| formula | space group | method | highest infrared-active longitudinal optical mode frequency [cm^-1] |
|---|---|---|---|
| BO₂TeY | Cmc2₁ | DFT-r2SCAN | 1566 |
| AuF₆Mg | R-3 | r2SCAN and HSE06 | 628 |
| Mg₂N₃P | Cmc2₁ | DFT-r2SCAN | 1123 |
| LaYTeO6 | P-31c | DFT-r2SCAN | 709 |
| elpasolite Cs₂ErF₆Na | - | DFT-r2SCAN | 432 |
| RbCoF3 | Cmcm | r2SCAN+U and HSE06 | 501 |
| ZnTiO3 | Cmc21 | DFT-r2SCAN | 812 |
| BaAu2O2 | I41/amd | DFT-r2SCAN | 581 |
| Mg₂Sb₃Sr₂ | C2/m | r2SCAN and r2SCAN+rVV10 | 270 |
| Ba₂FeN₂ | C2/m | r2SCAN+U and HSE06 | 627 |
| CrMgO₈P₂Sr | P-1 | r2SCAN+U and HSE06 | 1175 |
| N₁₂P₆TeZn₄ | I-43m | DFT-r2SCAN | 1142 |
| O₁₂Pb₄Ti₃Zr | I4mm | DFT-r2SCAN | 835 |
| F₉GaSc₂ | P-3m1 | DFT-r2SCAN | 686 |
| HfS₆Ti₂ | P-31m | r2SCAN and r2SCAN+rVV10 | 377 |
| Mg3MnSe4 | Pmn21 | r2SCAN+rVV10 and HSE06 | 337 |
| SrAg2TeSe | P3m1 | r2SCAN and r2SCAN+rVV10 | 178 |
| BaF₁₂P₂ | P1 | r2SCAN and r2SCAN+rVV10 | 961 |
| AsBa₂Ca₂OSb | I4mm | r2SCAN and r2SCAN+rVV10 | 343 |
| Sr2AlGeP | P21/m | r2SCAN and r2SCAN+rVV10 | 482 |
| InSeTe | P2₁/c | r2SCAN and r2SCAN+rVV10 | 198 |
| Ba₂CaCu₂HgO₆ (Hg1212) | - | r2SCAN and HSE06 | 671 |
| Ag₃F₄ | I-42d | r2SCAN and HSE06 | 380 |
| N₁₂P₆SZn₄ | I-43m | DFT-r2SCAN | 1150 |